Calculated properties

r²SCAN run on PdGe [P2_13] finished: magnetic moment per formula unit = 0.00 μB
r2SCANh run on MgZnS2 [P4_12_12] finished: total magnetic moment = 0.00 μB/formula unit
r2SCAN+rVV10 run on Tl3Cr2SbSe6 [C2/m] finished: magnetic moment = 6.0 μB per formula unit
r²SCAN run on Au2Hf2O5 [C2/m] finished: total spin moment = 0.00 μB/formula unit
r²SCAN run on MnFe3Ni [Fmm2] (remark: another spin order may be lower) finished: total spin moment = 11.55 μB per formula unit
r²SCAN run on CaHfZrPd2 [I4mm] finished: net magnetic moment = 0.00 μB/formula unit
r²SCAN run on Rb2VOF5 [I4mm] finished: magnetic moment per formula unit = 0.00 μB
rVV10 run on VCrMoMn [P4_2/mmc] finished: total magnetic moment per formula unit = 0.07 μB
r²SCAN run on Sc3MgRu4 [Im-3m] (remark: the magnetic order is undecided) finished: net moment = 0.90 μB/formula unit
r²SCAN run on BaB2C4 [Amm2] finished: total magnetic moment = 0.00 μB/formula unit
HSE run on Li7NbO6 [P1] finished: magnetic moment = 0.00 μB/formula unit
LDA run on Fe6GaGe2 [P-62m] (remark: another spin order may be lower) finished: magnetic moment = 10.7 μB per formula unit
HSE run on CaInS2Cl [P3m1] finished: M_tot per f.u. = 0.00 μB
r²SCAN run on Mg4SrEr [I-4m2] (remark: another spin order may be lower) finished: total magnetic moment per formula unit = 2.86 μB
r²SCAN run on HoCuAsH [P4/nmm] (remark: 4f moments left out) finished: net magnetic moment = 0.00 μB per formula unit
r²SCAN run on V3GeN [Cmcm] finished: total spin moment per formula unit = 0.00 μB
r2SCAN+rVV10 run on ReTe2 [F-43m] finished: total magnetic moment per formula unit = 0.00 μB
GGA-PBE run on Ir3Co [Cmmm] finished: magnetic moment per formula unit = 0.00 μB
r²SCAN run on Ti2Ni5Pt [C2/m] finished: total spin moment = 0.00 μB/formula unit
r²SCAN run on Ca4N2HBr [R-3m] finished: magnetic moment per formula unit = 0.00 μB
PW91 run on FeCoPd2 [Fm-3m] (remark: another spin order may be lower) finished: M_tot per f.u. = 5.55 μB
r²SCAN run on Y8Ge5Sb [I-4] (remark: the magnetic order is undecided) finished: total spin moment = 0.74 μB per formula unit
r2SCAN+rVV10 run on LiV6Se8 [P1] (remark: the magnetic order is undecided) finished: net moment = 3.20 μB/formula unit
r²SCAN run on HfPt4 [P4/m] finished: total spin moment = 0.00 μB/formula unit
r²SCAN run on LuNiF5 [C2/c] (remark: another spin order may be lower) finished: total spin moment = 2.00 μB/formula unit
GGA-PBEsol run on MnRhAsBi [P3m1] (remark: another spin order may be lower) finished: total spin moment = 3.94 μB/formula unit
r2SCAN+rVV10 run on Ag2HgGeSe3S [Pmn2_1] finished: total spin moment per formula unit = 0.00 μB
r2SCAN+U run on Fe4Ti2O9 [Cc] finished: net magnetic moment = 0.00 μB per formula unit
r²SCAN run on Li4Ta2S7 [C2/m] finished: total spin moment per formula unit = 0.00 μB
GGA-PBEsol run on CrNbS4 [Cmmm] (remark: another spin order may be lower) finished: net magnetic moment = 2.48 μB per formula unit
r²SCAN run on BaBeSi2O6 [P21/c] finished: magnetic moment per formula unit = 0.00 μB
r²SCAN run on Zr3Cr2Cu [Cmmm] (remark: another spin order may be lower) finished: magnetic moment = 4.53 μB/formula unit